DFT results

When BiDyTe (space group P4/nmm, tetragonal) is calculated with r²SCAN+rVV10, the unit cell volume (Z = 2) is 175.2 Å³.

We ran r²SCAN on CaPd<sub>3</sub>Sn<sub>2</sub> (space group P6/mmm, hexagonal) and found that its unit cell volume (Z = 1) is 124.3 Å³.

We ran MACE-MPA-0 (machine-learned potential) on AlAs<sub>3</sub>GaIn (space group Imm2, orthorhombic) and found that its unit cell volume (Z = 2) is 305.7 Å³.

We ran r²SCAN on Cd<sub>2</sub>Pb<sub>6</sub>SSe<sub>6</sub>Te (space group I4mm, tetragonal) and found that its unit cell volume is 908.2 Å³, its number of formula units Z is 2 and its volume per atom is 28.38 Å³.